## MgMnP [P4/nmm]
DFT-r2SCAN results
E above hull: 67 meV atom⁻¹
E_coh per atom: 3.35 eV atom⁻¹
Fermi-level density of states: 0.39 per eV per atom
band-structure Sommerfeld coefficient γ_band: 2.76 mJ/(mol K²)
density ρ: 3.95 g/cm³

## triclinic CuWO4
DFT-r2SCAN results
heat capacity at 50 K and constant volume: 17.4 J/(mol K)
heat capacity at 100 K and constant volume: 46.2 J/(mol K)
heat capacity at 200 K and constant volume: 87.6 J/(mol K)
heat capacity at 298 K and constant volume: 110.4 J/(mol K)
heat capacity at 600 K and constant volume: 136.8 J/(mol K)
heat capacity at 1000 K and constant volume: 144.6 J/(mol K)

## La2CuPdO6 [R-3]
DFT-r2SCAN results
E above hull: 7 meV atom⁻¹
E_coh per atom: 5.52 eV atom⁻¹
Fermi-level density of states: 0.20 per eV per atom
band-structure Sommerfeld coefficient γ_band: 4.8 mJ/(mol K²)
density ρ: 7.41 g/cm³

## NbW4 [I4/m]
PBEsol+DMFT results
electronic specific-heat coefficient γ: 4.595 mJ/(mol K²)

## Cu3Sn
DFT-r2SCAN results
relative formation volume ΔVf/V_elements: -9.40 %
energy of formation ΔEf: -0.744 kJ/mol
energy relative to the lowest-energy decomposition products: 9.2 kJ/mol

## IrRh2Co4 [C2/m]
PBEsol+DMFT results
electronic specific-heat coefficient γ: 68.572 mJ/(mol K²)

## NbMoPtNi [Pmmm]
PBEsol+DMFT results
electronic specific-heat coefficient γ: 8.540 mJ/(mol K²)

## Fe2NiP [I-4]
DFT-r2SCAN results
E above hull: 19 meV atom⁻¹
E_coh per atom: 4.66 eV atom⁻¹
Fermi-level density of states: 0.57 per eV per atom
band-structure Sommerfeld coefficient γ_band: 5.36 mJ/(mol K²)
density ρ: 7.52 g/cm³

## PdPtNi2Te8 [C2/m]
PBEsol+DMFT results
electronic specific-heat coefficient γ: 16.75 mJ/(mol K²)

## amorphous Al40Sn30In20Ga10 oxide
r2SCAN+rVV10 results
remark: a learned potential made the glass
vibrational entropy at 300 K: 2.10 k_B per atom
zero-point energy (ZPE): 75.9 meV atom⁻¹

## Ba3Mg3Zn8 [Immm]
DFT-r2SCAN results
E above hull: 53 meV atom⁻¹
E_coh per atom: 1.80 eV atom⁻¹
Fermi-level density of states: 0.47 per eV per atom
band-structure Sommerfeld coefficient γ_band: 15.4 mJ/(mol K²)
density ρ: 5.03 g/cm³

## Ca2Os2I [P63/mmc]
r2SCAN+rVV10 results
E above hull: 0.0 meV atom⁻¹
E_coh per atom: 5.17 eV atom⁻¹
Fermi-level density of states: 0.22 per eV per atom
band-structure Sommerfeld coefficient γ_band: 2.65 mJ/(mol K²)
density ρ: 7.41 g/cm³
heat of formation with spin-orbit effects included: -0.555 eV atom⁻¹